Computed values

We ran HSE06 on MgPb2SnSeS3 in Pm and found that its volume of the unit cell is 199.7 Å³ and its number of formula units Z is 1. When ScHf2N in Cmmm is calculated with r2SCAN, the conventional cell volume (8 atoms) is 141.9 Å³. When Lu2AgC in R-3m is calculated with MACE-MPA-0 (machine-learned potential), the cell volume V (hexagonal axes, 12 atoms) is 234.5 Å³. We ran r2SCAN+U on double perovskite LiLa2MoO6 and found that its unit-cell volume is 252.4 Å³, its number of atoms in the cell is 20 and its volume per atom is 12.62 Å³.